DFT results

Calculations on Ba$_5$Ni$_5$O$_{14}$ [P$\bar{3}$m1] with r²SCAN+U yield a unit cell volume (Z = 1) of 329.0 Å³. Calculations on CsCl-type CsH [Pm$\bar{3}$m] with r2SCAN yield a volume of the conventional unit cell (2 atoms) of 55.48 Å³. With HSE06, we obtain for NaSe [R3m] a volume of the unit cell (hexagonal axes) of 311.5 Å³ and a number of atoms in the cell of 12. With r2SCAN, we obtain for Sr2Pt4As3 [I-4m2] a unit cell volume (Z = 2) of 372.2 Å³ and a volume per atom of 20.68 Å³. Calculations on Sr2Ac6O11 [R-3m] with r2SCAN yield a unit cell volume (hexagonal axes, 57 atoms) of 1045 Å³. With HSE06+D3, we obtain for MoSSe [P$\bar{3}$m1] a cell volume V of 107.2 Å³ and a number of atoms in the cell of 6. With HSE06, we obtain for GaIn$_2$P$_3$Y$_6$ [C2/m] a conventional cell volume (Z = 2) of 616.5 Å³. With r2SCAN, we obtain for H$_8$MgRe [Cm] a conventional cell volume of 360.0 Å³ and a number of formula units Z of 4. With AM05, we obtain for Pb$_3$SeTe$_3$Zn [R3m] a cell volume (hexagonal axes, 24 atoms) of 926.0 Å³. Calculations on Ti6Si2B [P-62m] with r²SCAN+rVV10 yield a unit cell volume of 130.5 Å³ and a number of formula units Z of 1. Calculations on rutile F$_2$Mn [P4$_2$/mnm] with PBE (remark: doubtful: it relaxed to a cell whose proportions differ from the given one's by over 8%) yield a unit cell volume of 81.77 Å³, a number of formula units Z of 2 and a volume per atom of 13.63 Å³. Calculations on BiI$_2$LaO$_2$ [P4mm] with rVV10 yield a volume of the conventional unit cell (6 atoms) of 156.7 Å³.